According to r2SCAN meta-GGA, Hf₂TiNi₂Pd₂As₄ (Pm, #6) has an electric field gradient V_zz at Ti of -1.28 ×10²¹ V/m², a (V_xx − V_yy)/V_zz at the Ti site of 0.51, a modulus of the titanium nuclear quadrupole coupling e²Qq/h of 7.67 MHz and a highest nuclear quadrupole resonance frequency of titanium of 1.60 MHz.
According to MACE-MPA-0 (machine-learned potential), Ti₃Pb (Cmcm, #63) has a highest phonon frequency at q = 0 for the cell used in the calculation of 182.5 cm-1.
According to r2SCAN meta-GGA, RaGdSi₄N₇ (P6₃mc, #186) has an electron band mass of 0.48 m₀.
At the r2SCAN meta-GGA level, the 3d core orbital of strontium in SrGe₄O₉ (P321, #150) (reference: strontium, in space group 225) shows a binding energy below the valence band edge of 131.84 eV, a binding energy shift ΔE_B of -2.36 eV, a ΔBE (initial-state contribution) of -4.58 eV and a core-hole screening contribution to the binding energy shift of 2.22 eV.
At the r2SCAN+DMFT at 600 K with J = 1.25 eV, paramagnetic level, KCo₄O₈ (I4/m, #87) (j: 1.25, double counting: following, bands: r2scan, kelvin: 600) shows a paramagnetic DMFT band gap of 0.0 eV, a max. long-lived local moment m_z (DMFT, PM phase) of 0.54 μB and a largest instantaneous local magnetic moment along one axis from DMFT of 1.46 μB.
According to r2SCAN meta-GGA, Mn₃FeB₄(001) (Pm, #6) (outermost layer Mn, subsurface B, B, Mn and Fe) has a vacuum work function of 3.38 eV.
At the r2SCAN+rVV10 level, a film of C2/m TaSb₂(001) on 6H SiC(0001)B (remark: this method failed a lab check: work of separation) shows an ideal work of separation (W_sep) of 3.48 J m⁻².
At the r2SCAN meta-GGA level, MgZn4O5 (Immm) shows an E_form of -1.86 eV atom⁻¹.
According to r2SCAN+rVV10 and r2SCAN, CaSn₂Te₃ (Immm, #71) has a Fröhlich coupling constant α for holes of 0.505, a hole polaron binding energy of 7.6 meV, a hole-polaron mass m_pol of 0.13 m₀ and a mean longitudinal optical phonon energy of 15 meV.
At the HSE06 hybrid DFT level, TlSc(CO₃)₂ (C2/c, #15) shows a theoretical smallest direct band-gap energy E_g,dir of 5.53 eV, a theoretical band gap including spin-orbit coupling of 5.24 eV and a theoretical lowest direct energy gap with spin–orbit effects of 5.51 eV.
At the r2SCAN+SOC level, Hf₃Fe₇Co₂ (R3̄m, #166) shows a magnetocrystalline anisotropy coefficient of 1.55 MJ/m³, a magnetic hardness parameter κ of 1.16, a theoretical maximum energy product of 289 kJ/m³ and a spin magnetization μ₀M of 1.20 T.
According to r2SCAN+SOC, Y6Ag6Al15Ge (P1) has a density of states within about 0.4 eV of the Fermi energy of 0.361 states/eV per atom.
At the r2SCAN meta-GGA level, Hf₃VC₂As₂ (P3m1, #156) shows a Hf 5d contribution to N(E_F) in states per eV per Hf atom of 0.43, a V 3d contribution to N(E_F) in states per eV per V atom of 1.01, a C 2p contribution to N(E_F) in states per eV per C atom of 0.086, an As 4s contribution to N(E_F) in states per eV per As atom of 0.011 and an As 4p contribution to N(E_F) in states per eV per As atom of 0.25.
According to r2SCAN meta-GGA, rhombohedral KNbO₃ (+1.5% axial strain along [11̄00] at fixed cross-section) has an energy difference ΔE with respect to the unstrained lattice of 2.032 meV atom⁻¹ and a stress along the uniaxial loading direction (positive for tension) of 3.270 GPa.
According to r2SCAN meta-GGA, CsSc₂F₇ (Cmmm, #65) has an E_g (r2SCAN, no SOC) of 6.18 eV.
At the r2SCAN meta-GGA level, cubic Y₂O₃ shows a largest phonon frequency in the Brillouin zone of 620 cm-1, a highest LO phonon frequency at Γ of 620 cm-1, an average phonon frequency ⟨ω⟩ of 321 cm-1, a Θ_D from the first moment of the phonon DOS of 615 K, a largest gap in the phonon spectrum of 33 cm-1 and a zero-point vibrational energy of 59.6 meV atom⁻¹. Experiment gives it a Debye temperature of 451 K.
According to DFT (PBEsol), CaPt₂P₄ (I4/mmm, #139) has a wavenumber of the lowest-lying optical phonon at the Brillouin zone centre (negative if imaginary) of 33.19 cm-1.
According to HSE06 hybrid DFT, a (101)-oriented slab of Rh₅Al (~11 Å thick ({331} of the parent cubic lattice)) has a density of states within about 0.2 eV of the Fermi energy of 0.757 states/eV per atom.
According to r2SCAN meta-GGA, MnB₄(112) (P4₂/nmc, #137) has a surface formation energy of 0.48 J m⁻².
According to a hydrogen-like model (on r2SCAN+rVV10's band mass), a Rh atom occupying a Mg lattice site in Mg₂Ga₂SeS₄ (P3̄m1, #164) (remark: a hydrogen-like estimate) has a HSE06 donor charge transition level below the conduction band minimum of 0.03 eV and a deepest defect energy level above the VBM or below the CBM, whichever is closer (DFT-HSE06) of 0.03 eV.
According to AK13, Y₂ScInN₄ (Pmm2, #25) has a ⟨ε_∞⟩ of 8.275 and a polarization-averaged long-wavelength refractive index of 2.877.
According to r2SCAN+rVV10, amorphous Ta80Hf13Sc7 oxide (remark: a learned potential made the glass; this method failed its lab check; its conductivities tend to be low) has a k_AF (T = 100 K) of 0.360 W m-1 K-1, a k_AF (T = 150 K) of 0.483 W m-1 K-1, a k_AF (T = 200 K) of 0.573 W m-1 K-1, a k_AF (T = 250 K) of 0.639 W m-1 K-1, a k_AF (T = 400 K) of 0.753 W m-1 K-1 and a k_AF (T = 500 K) of 0.791 W m-1 K-1.
At the r2SCAN meta-GGA level, Li₄InTaO₆ (C2, #5) shows a theoretical lowest direct energy gap with spin–orbit effects of 4.68 eV.
According to HSE06 hybrid DFT, Cs₂LiHSe (Amm2, #38) has a theoretical smallest direct band-gap energy E_g,dir of 3.26 eV and a theoretical band gap including spin-orbit coupling of 3.13 eV.
At the WC level, D022 MoNi₃ (I4/mmm, #139) shows a density of states within about 0.2 eV of the Fermi energy of 0.757 states/eV per atom and a mean carrier speed at the Fermi energy of 3.065 10⁵ m/s.
According to r2SCAN meta-GGA, SrRhAgGe (P4/nmm, #129) has an interband ε_2 at 3 eV of 8.4 and an interband ε_2 at 5 eV of 4.4.
According to r2SCAN+rVV10, a film of Pm3̄m NiAl(111) on P2₁/m MoTe₂(001) has an ideal work of separation (W_sep) of 1.15 J m⁻², a shortest interatomic distance across the interface of 2.47 angstrom and a work function of NiAl minus that of MoTe₂ of -0.342 eV.
At the r2SCAN meta-GGA level, VWMo₂ (Fm3̄m, #225) shows a CIELAB lightness L* of 80, a color coordinate a* of 1, a b* of 2 and a CIELAB chroma C* of 2.
According to r2SCAN+rVV10, BaAg2SiTe2S2 (C2) has a convex hull distance ΔE_hull of 85 meV atom⁻¹, a cohesive energy of the solid of 3.88 eV atom⁻¹, a volumetric mass density of 5.41 g/cm³ and a formation energy with SOC of -0.804 eV atom⁻¹.
According to HSE06+SOC, an InAs/InP₀.₈₇₅As₀.₁₂₅ heterostructure on InAs₀.₇₅P₀.₂₅(001) has a CBO (InP0.875As0.125 relative to InAs) of 0.404 eV, a VBO (InAs relative to InP0.875As0.125) of 0.288 eV, a theoretical band gap E_g of InAs of 0.308 eV and a theoretical band gap E_g of InP0.875As0.125 of 1.00 eV.
At the r2SCAN meta-GGA level, Y₃ONS₂ (C2/m, #12) shows a C46 of 4.7 GPa.
According to r2SCAN meta-GGA, sodalite-type Li₄Al₃Si₃O₁₂Cl (remark: signs depend on the cell's orientation) has a SHG coefficient d14 of 0.21 pm/V.